DFT results

crystal	space group	system	theory	remark	result
BaPd(PO4)2	C2/m	Pd on Ba's site, in equilibrium with the phases into which the crystal would decompose	r²SCAN with HSE06 band edges	further charges may be stable	formation energy with Fermi level at valence band top (charge 0) 1.82 eV
Ga7Se10	R32	As on Se's site, site 18f at 0.03 0.47 0.39, in the growth that favours it most	r²SCAN+rVV10 with HSE06 band edges	-	formation energy with Fermi level at valence band top (charge +1) 0.72 eV; formation energy with Fermi level at valence band top (charge -1) 1.72 eV
laurionite-type barium hydroxide iodide	-	native H interstitial, under the most favorable growth conditions for the defect	r²SCAN+rVV10 with HSE06 band edges	-	formation energy with Fermi level at valence band top (charge +1) -1.38 eV; formation energy with Fermi level at valence band top (charge 0) 2.90 eV; formation energy with Fermi level at valence band top (charge -1) 5.44 eV
CuBSe2	Pna21	interstitial Cu, in the growth that favours it most	r²SCAN with HSE06 band edges	further charges may be stable	formation energy with Fermi level at valence band top (charge +1) 1.25 eV; formation energy with Fermi level at valence band top (charge 0) 2.93 eV
GeO	Pca21	As on Ge's site, in the growth that favours it most	r²SCAN+rVV10 with HSE06 band edges	further charges may be stable	formation energy with Fermi level at valence band top (charge +1) 0.55 eV; formation energy with Fermi level at valence band top (charge 0) 2.10 eV; formation energy with Fermi level at valence band top (charge -1) 3.56 eV; formation energy with Fermi level at valence band top (charge -2) 5.39 eV; formation energy with Fermi level at valence band top (charge -3) 6.67 eV
ordered Ga₀.₂₅Al₀.₇₅N	P4̄3m	vacancy on the Ga sublattice, under the most favorable growth conditions for the defect	r²SCAN with HSE06 band edges	-	formation energy with Fermi level at valence band top (charge +3) 5.00 eV; formation energy with Fermi level at valence band top (charge +2) 6.41 eV; formation energy with Fermi level at valence band top (charge -2) 12.09 eV; formation energy with Fermi level at valence band top (charge -3) 15.63 eV
ordered AgGa₀.₅Al₀.₅S₂	I4̄	Sr dopant on an Ag site, 2c site (0, 0.5, 0.25), most favorable growth conditions for this defect	r²SCAN with HSE06 band edges	-	formation energy with Fermi level at valence band top (charge +1) 0.08 eV; formation energy with Fermi level at valence band top (charge 0) 2.74 eV; formation energy with Fermi level at valence band top (charge -1) 5.84 eV
Bi14Mo5O36	C2	Pb on Bi's site, site 4c at 0.24 0.0 0.81, in the growth that favours it most	r²SCAN with HSE06 band edges	-	formation energy with Fermi level at valence band top (charge -1) 2.17 eV
zinc-blende InAs	F-43m	As on In's site, in the growth that favours it most	r²SCAN+rVV10 with HSE06 band edges	further charges may be stable	formation energy with Fermi level at valence band top (charge +2) 0.69 eV; formation energy with Fermi level at valence band top (charge +1) 0.84 eV
K5AgO2S	P4/mmm	S vacancy, in the growth that favours it most	r²SCAN+rVV10 with HSE06 band edges	further charges may be stable	formation energy with Fermi level at valence band top (charge +2) -1.87 eV; formation energy with Fermi level at valence band top (charge +1) -0.65 eV; formation energy with Fermi level at valence band top (charge 0) 1.47 eV
CdZnTe2	R3m	In on Cd's site, in the growth that favours it most	r²SCAN+rVV10 with HSE06 band edges	further charges may be stable	formation energy with Fermi level at valence band top (charge +1) -0.74 eV; formation energy with Fermi level at valence band top (charge -1) 2.58 eV
ZrO2	P42/nmc	interstitial Ta, in the growth that favours it most	r²SCAN with HSE06 band edges	further charges may be stable	formation energy with Fermi level at valence band top (charge +5) -13.97 eV; formation energy with Fermi level at valence band top (charge +4) -10.49 eV; formation energy with Fermi level at valence band top (charge +3) -7.18 eV; formation energy with Fermi level at valence band top (charge +2) -3.56 eV; formation energy with Fermi level at valence band top (charge +1) 0.04 eV
Zr3O3N2	Cm	interstitial N, in the growth that favours it most	r²SCAN with HSE06 band edges	further charges may be stable	formation energy with Fermi level at valence band top (charge +3) -0.91 eV; formation energy with Fermi level at valence band top (charge +2) 0.51 eV; formation energy with Fermi level at valence band top (charge +1) 1.72 eV; formation energy with Fermi level at valence band top (charge 0) 3.13 eV; formation energy with Fermi level at valence band top (charge -1) 4.96 eV
calcite-type indium orthoborate	-	Er dopant on an In site, under the most favorable growth conditions for the defect	r²SCAN with HSE06 band edges	-	formation energy with Fermi level at valence band top (charge 0) 0.23 eV
ordered SrSe₀.₇₅S₀.₂₅	P4/mmm	S on the Se site, 2g (0, 0, 0.25), in the defect's most favourable growth limit	r²SCAN+rVV10 with HSE06 band edges	-	formation energy with Fermi level at valence band top (charge 0) 0.04 eV
copper silver sulfide (AgCuS)	Pnma	Ag on the Cu site, under the most favorable growth conditions for the defect	r²SCAN with HSE06 band edges	-	formation energy with Fermi level at valence band top (charge 0) 0.23 eV; formation energy with Fermi level at valence band top (charge -2) 3.11 eV
Ba4AgAuO6	Cmcm	K on Ba's site, site 8e at 0.35 0 0, in the growth that favours it most	r²SCAN with HSE06 band edges	further charges may be stable	formation energy with Fermi level at valence band top (charge 0) 0.89 eV; formation energy with Fermi level at valence band top (charge -1) 1.11 eV
beta-germanium(IV) sulfide	P2₁/c	Sm dopant on a Ge site, 4e site, x = 0.17, y = 0.69, z = 0.78, in the growth limit that most favours the defect	r²SCAN+rVV10 with HSE06 band edges	-	formation energy with Fermi level at valence band top (charge +1) 1.69 eV; formation energy with Fermi level at valence band top (charge 0) 2.64 eV; formation energy with Fermi level at valence band top (charge -1) 3.86 eV
vanadia (V₂O₅)	Pnma	native O interstitial, equilibrated with the crystal's decomposition phases	r²SCAN+rVV10 with HSE06 band edges	-	formation energy with Fermi level at valence band top (charge +4) -3.28 eV; formation energy with Fermi level at valence band top (charge +3) -2.09 eV; formation energy with Fermi level at valence band top (charge +2) -2.58 eV; formation energy with Fermi level at valence band top (charge +1) -0.20 eV; formation energy with Fermi level at valence band top (charge 0) 1.91 eV; formation energy with Fermi level at valence band top (charge -1) 6.00 eV
Bi₂O₉Si₃	P6₃/m	Al dopant on a Si site, under the most favorable growth conditions for the defect	r²SCAN with HSE06 band edges	further charges may be stable	formation energy with Fermi level at valence band top (charge +1) 2.46 eV; formation energy with Fermi level at valence band top (charge 0) 1.72 eV; formation energy with Fermi level at valence band top (charge -1) 2.73 eV
β-Li3TaO4	C2/c	interstitial Ta, in the growth that favours it most	r²SCAN with HSE06 band edges	-	formation energy with Fermi level at valence band top (charge -2) 15.52 eV; formation energy with Fermi level at valence band top (charge -3) 21.33 eV
YInF6	Fm-3m	Mg on Y's site, in the growth that favours it most	r²SCAN with HSE06 band edges	further charges may be stable	formation energy with Fermi level at valence band top (charge +1) 1.45 eV; formation energy with Fermi level at valence band top (charge 0) 0.97 eV; formation energy with Fermi level at valence band top (charge -1) 4.21 eV
Li₅O₅Ta	C2/m	Co dopant on a Li site, Wyckoff position 4i (0.29, 0, 0.15), at the chemical potential limit that most favours the defect	r²SCAN with HSE06 band edges	-	formation energy with Fermi level at valence band top (charge -2) 11.44 eV
Sr2MgTeO6	C2/m	Dy on Sr's site, in the growth that favours it most	r²SCAN with HSE06 band edges	further charges may be stable	formation energy with Fermi level at valence band top (charge +1) -1.85 eV; formation energy with Fermi level at valence band top (charge -1) 6.68 eV